formula & space group & functional & result \\
\hline
Si2CGe & Cmm2 & PBEsol & volume of the conventional unit cell (32 atoms) 479.7 Å³ \\
wurtzite zinc(II) oxide & - & r2SCAN & volume of the conventional unit cell 47.24 Å³; number of formula units Z 2 \\
La$_{2}$Ru$_{2}$Zn & Immm & PBEsol & volume of the conventional unit cell (Z = 2) 206.6 Å³; volume per atom 20.66 Å³ \\
alpha-iron tetraphosphide & - & vdW-DF2 & volume of the conventional unit cell 481.2 Å³; number of atoms in the cell 30 \\
AlB$_{31}$N$_{32}$ & P$\bar{4}$3m & r2SCAN & volume of the conventional unit cell (Z = 1) 384.6 Å³ \\
ZnHgSTe & P3m1 & PBE & volume of the conventional unit cell (4 atoms) 112.8 Å³ \\
rhombohedral bismuth(III) telluride & - & optB88-vdW & volume of the conventional unit cell (hexagonal axes) 539.5 Å³; number of formula units Z 3; volume per atom 35.97 Å³ \\
BaWF$_{7}$ & P2$_{1}$/c & r2SCAN+U & volume of the conventional unit cell 553.7 Å³; number of formula units Z 4 \\
KNiV$_{2}$O$_{7}$ & P2/c & PBE+U & volume of the conventional unit cell (22 atoms) 276.3 Å³; volume per atom 12.56 Å³ \\
CaCO$_{3}$ (calcium carbonate) & P2$_{1}$/m & r2SCAN & volume of the conventional unit cell (10 atoms) 116.0 Å³ \\
WTaSe$_{3}$Te & P3m1 & PBE+D3(BJ) & volume of the conventional unit cell 129.6 Å³; number of atoms in the cell 6 \\
Ti2AgNiAl2 & P-6m2 & OFR2 & volume of the conventional unit cell (6 atoms) 89.49 Å³ \\
alpha-germanium & - & r2SCAN & volume of the conventional unit cell 183.0 Å³; number of atoms in the cell 8; volume per atom 22.88 Å³ \\
LiPd$_{4}$AgAl$_{2}$ & R$\bar{3}$m & PBEsol & volume of the conventional unit cell (hexagonal axes, Z = 3) 337.3 Å³ \\
Ag$_{8}$SF$_{6}$ & R$\bar{3}$ & r2SCAN & volume of the conventional unit cell (hexagonal axes) 716.4 Å³; number of atoms in the cell 45 \\
Fr2FeS2 & Ibam & r2SCAN+rVV10 & volume of the conventional unit cell (Z = 4) 650.2 Å³ \\
Ti$_{5}$W & Cmmm & PET-OMat-S (machine-learned potential) & volume of the conventional unit cell (Z = 2) 204.2 Å³; volume per atom 17.01 Å³ \\
Ru$_{6}$B$_{8}$P & Cm & r2SCAN & volume of the conventional unit cell (Z = 2) 297.6 Å³ \\
SrCa$_{2}$SiCl$_{2}$ & Immm & r2SCAN & volume of the conventional unit cell 337.1 Å³; number of atoms in the cell 12 \\
chalcopyrite cadmium tin arsenide & - & r2SCAN0 & volume of the conventional unit cell 445.1 Å³; number of atoms in the cell 16 \\
LiRuO3 & R3c & PBEsol & volume of the conventional unit cell (hexagonal axes) 283.4 Å³; number of atoms in the cell 30 \\
L12 TaCo$_{3}$ & - & LAK & volume of the conventional unit cell 48.88 Å³; number of atoms in the cell 4 \\
KCaZrTaO6 & F-43m & PBEsol & volume of the conventional unit cell 529.4 Å³; number of formula units Z 4 \\
C6H3I2NSe3 & P-1 & HSE06+D3 & volume of the conventional unit cell (Z = 2) 584.3 Å³ \\